First-principles data

alpha-BaSn(PO4)2, V_O, 4i site at (0.31, 0, 0.88), under the growth conditions most favorable for the defect
functional: r2SCAN with HSE06 band edges
remark: further charges may be stable
formation energy (E_F = E_g/2): 1.46 eV

BaCdCu2Zn (I-4m2)
functional: SevenNet-l3i5 (machine-learned potential)
frequency of the lowest Γ-point optical mode (negative values denote imaginary frequencies): 71.40 cm-1

TaMoN (P4/nmm), Se substituting for N, 1 in 8
functional: PBEsol
ΔE_sub: 5.41 eV

YNb0.25Ta0.75O4 (C2/c), substitutionally disordered alloy
functional: r2SCAN
formation energy per atom: -3.54 eV/atom

Sr2ZnP2 (Cmc21)
functional: r2SCAN+rVV10
1D u_rms(Sr) at 0 K: 0.043 angstrom
1D u_rms(Zn) at 0 K: 0.051 angstrom
1D u_rms(P) at 0 K: 0.052 angstrom

IrPdSi2 (010) surface (P2_1/m), 8.8 Å slab
functional: r2SCAN
calculated electronic band gap: 0.00 eV

Er2GeS (R-3m)
functional: r2SCAN
density ρ: 8.06 g/cc
E_compound − E_competing phases: 38 meV atom⁻¹
density of states at the Fermi energy: 0.18 per eV per atom

CsCeCuS3 (Cmcm), evaluated at temperature T = 600 K
functional: r2SCAN+rVV10
wavenumber below which vibrational modes carry 50% of the heat current: 48 cm-1
wavenumber below which vibrational modes carry 90% of the heat current: 137 cm-1

CsNi(CN)2Br (I4/mmm)
functional: r2SCAN
electron occupation of the 5p subshell per cesium atom: 6.0
VBM-referenced center of mass of the occupied Cs 5p partial DOS: -7.62 eV
electron occupation of the 3d subshell per nickel atom: 8.5
VBM-referenced center of mass of the occupied Ni 3d partial DOS: -2.14 eV
electron occupation of the 2p subshell per carbon atom: 2.5
VBM-referenced center of mass of the occupied C 2p partial DOS: -4.59 eV

MnSnO3 (R3c)
functional: r2SCAN+U
E above hull: 14 meV atom⁻¹
density ρ: 6.23 g/cc
E_form (SOC): -1.964 eV/atom

Sc2Hf2O7 (C2/m)
functional: HSE06+BSE
E_b (lowest direct exciton): 0.973 eV
spectral position of the lowest-energy bright exciton: 5.517 eV
refractive index at 589 nm including excitonic effects: 2.043

Cr3O8 (P-3)
functional: r2SCAN+U
remark: the magnetic order is undecided
magnetic moment per atom: 0.18 Bohr magnetons per atom

ScPd5 (Cmmm)
functional: r2SCAN
C44: 85.0 GPa
C55: 88.8 GPa
C66: 88.2 GPa

tetragonal MoGe2, -1.2% uniaxial deformation along [100]
functional: PET-MAD-S 1.6 (machine-learned potential)
frequency of the lowest Γ-point optical mode (negative values denote imaginary frequencies): 183.8 cm-1

LuCuS2 (P3m1)
functional: r2SCANh
remark: without LO-TO splitting
maximum zone-center phonon frequency (no LO-TO splitting): 348 cm-1

PdAsS (Pca21)
functional: r2SCAN
S quadrupolar coupling magnitude: 12.4 MHz
highest nuclear quadrupole resonance frequency of sulfur: 6.24 MHz